{"compound": "inverse perovskite AlTi3N", "method": "r2SCAN", "elastic tensor component C11 [GPa]": 189, "elastic tensor component C12 [GPa]": 166, "elastic tensor component C44 [GPa]": 54.8}
{"compound": "InRbI4", "space_group": "#161", "method": "r²SCAN+rVV10", "elastic tensor component C11 [GPa]": 13.4, "elastic tensor component C12 [GPa]": 7.2, "elastic tensor component C13 [GPa]": 6.3, "elastic tensor component C33 [GPa]": 14.7, "elastic tensor component C44 [GPa]": 3.0, "elastic tensor component C14 [GPa]": 2.6}
{"compound": "Ga2RbCsAs2O7", "space_group": "#44", "method": "r2SCAN", "elastic tensor component C44 [GPa]": 9.3, "elastic tensor component C55 [GPa]": 25.9, "elastic tensor component C66 [GPa]": 18.2}
{"compound": "IrMgGe2", "space_group": "#63", "method": "r2SCAN", "elastic tensor component C11 [GPa]": 178, "elastic tensor component C12 [GPa]": 84.8, "elastic tensor component C13 [GPa]": 106, "elastic tensor component C22 [GPa]": 226, "elastic tensor component C23 [GPa]": 67.1, "elastic tensor component C33 [GPa]": 207}
{"compound": "SnTe5", "space_group": "#10", "method": "r²SCAN+rVV10", "elastic tensor component C11 [GPa]": 46.1, "elastic tensor component C12 [GPa]": 31.6, "elastic tensor component C13 [GPa]": 36.8, "elastic tensor component C22 [GPa]": 66.5, "elastic tensor component C23 [GPa]": 22.3, "elastic tensor component C33 [GPa]": 56.0}
{"compound": "CaBi2SnO8", "space_group": "Cmmm", "method": "r2SCAN", "elastic tensor component C11 [GPa]": 358, "elastic tensor component C12 [GPa]": 1.3, "elastic tensor component C13 [GPa]": 118, "elastic tensor component C22 [GPa]": 257, "elastic tensor component C23 [GPa]": 88.7, "elastic tensor component C33 [GPa]": 305}
{"compound": "V2W2Mo5", "space_group": "P-1", "method": "r2SCAN", "elastic tensor component C11 [GPa]": 398, "elastic tensor component C12 [GPa]": 200, "elastic tensor component C13 [GPa]": 206, "elastic tensor component C22 [GPa]": 416, "elastic tensor component C23 [GPa]": 178, "elastic tensor component C33 [GPa]": 418}
{"compound": "InMnCuTe3", "space_group": "#8", "method": "r²SCAN+rVV10 and PBEsol+U", "elastic tensor component C46 [GPa]": -4.4}
{"compound": "CrB-type IrTh", "method": "r2SCAN", "elastic tensor component C11 [GPa]": 222, "elastic tensor component C12 [GPa]": 91.0, "elastic tensor component C13 [GPa]": 144, "elastic tensor component C22 [GPa]": 163, "elastic tensor component C23 [GPa]": 115, "elastic tensor component C33 [GPa]": 204}
{"compound": "D03 Mg3Y", "method": "r2SCAN", "elastic tensor component C11 [GPa]": 63.0, "elastic tensor component C12 [GPa]": 32.5, "elastic tensor component C44 [GPa]": 46.2}
{"compound": "W2CuLi2O8", "space_group": "#2", "method": "r2SCAN", "elastic tensor component C45 [GPa]": 2.6, "elastic tensor component C46 [GPa]": -13.5, "elastic tensor component C56 [GPa]": 8.9}
{"compound": "Zr2OS3", "space_group": "#12", "method": "r2SCAN", "elastic tensor component C44 [GPa]": 13.7, "elastic tensor component C55 [GPa]": 37.5, "elastic tensor component C66 [GPa]": 52.8, "elastic tensor component C15 [GPa]": 9.1, "elastic tensor component C25 [GPa]": -3.9, "elastic tensor component C35 [GPa]": 21.3}
{"compound": "TiRh4Pt4", "space_group": "Cm", "method": "r2SCAN", "elastic tensor component C46 [GPa]": 4.4}
{"compound": "PdV7", "space_group": "#139", "method": "r2SCAN", "elastic tensor component C11 [GPa]": 278, "elastic tensor component C12 [GPa]": 182, "elastic tensor component C13 [GPa]": 146, "elastic tensor component C33 [GPa]": 323, "elastic tensor component C44 [GPa]": 55.5, "elastic tensor component C66 [GPa]": 98.6}
{"compound": "Al2AuPd4Y", "space_group": "#139", "method": "r2SCAN", "elastic tensor component C11 [GPa]": 209, "elastic tensor component C12 [GPa]": 120, "elastic tensor component C13 [GPa]": 111, "elastic tensor component C33 [GPa]": 207, "elastic tensor component C44 [GPa]": 64.7, "elastic tensor component C66 [GPa]": 66.6}
{"compound": "Ni7Mg3As4", "space_group": "#12", "method": "r2SCAN", "elastic tensor component C46 [GPa]": 2.5}
{"compound": "Ru4Bi3CaO14", "space_group": "#5", "method": "r2SCAN", "elastic tensor component C46 [GPa]": 6.1}
{"compound": "C4H8N10O2", "space_group": "#2", "method": "r²SCAN+rVV10", "elastic tensor component C24 [GPa]": -7.4, "elastic tensor component C25 [GPa]": -8.3, "elastic tensor component C26 [GPa]": 16.1, "elastic tensor component C34 [GPa]": -13.7, "elastic tensor component C35 [GPa]": -32.3, "elastic tensor component C36 [GPa]": 17.7}
{"compound": "Ti8C3N4", "space_group": "C2/m", "method": "r2SCAN", "elastic tensor component C11 [GPa]": 511, "elastic tensor component C12 [GPa]": 129, "elastic tensor component C13 [GPa]": 129, "elastic tensor component C22 [GPa]": 505, "elastic tensor component C23 [GPa]": 129, "elastic tensor component C33 [GPa]": 511}
{"compound": "Cs2ZnN12", "space_group": "#29", "method": "r2SCAN", "elastic tensor component C11 [GPa]": 22.4, "elastic tensor component C12 [GPa]": 11.7, "elastic tensor component C13 [GPa]": 8.2, "elastic tensor component C22 [GPa]": 26.4, "elastic tensor component C23 [GPa]": 14.6, "elastic tensor component C33 [GPa]": 13.4}
{"compound": "PdSe2", "space_group": "#14", "method": "r²SCAN+rVV10", "elastic tensor component C44 [GPa]": 49.1, "elastic tensor component C55 [GPa]": 21.2, "elastic tensor component C66 [GPa]": 10.4, "elastic tensor component C15 [GPa]": -4.8, "elastic tensor component C25 [GPa]": 6.6, "elastic tensor component C35 [GPa]": -44.3}
{"compound": "SnSc2Ag2S6", "space_group": "#12", "method": "r2SCAN", "elastic tensor component C44 [GPa]": 10.3, "elastic tensor component C55 [GPa]": 10.7, "elastic tensor component C66 [GPa]": 38.4, "elastic tensor component C15 [GPa]": -14.5, "elastic tensor component C25 [GPa]": -6.6, "elastic tensor component C35 [GPa]": -25.8}
{"compound": "Ru2La2Ge2C", "space_group": "#12", "method": "r2SCAN", "elastic tensor component C44 [GPa]": 70.5, "elastic tensor component C55 [GPa]": 31.1, "elastic tensor component C66 [GPa]": 50.4, "elastic tensor component C15 [GPa]": 3.0, "elastic tensor component C25 [GPa]": 8.7, "elastic tensor component C35 [GPa]": -21.1}
{"compound": "SnTiO4", "space_group": "#8", "method": "r2SCAN", "elastic tensor component C46 [GPa]": 36.1}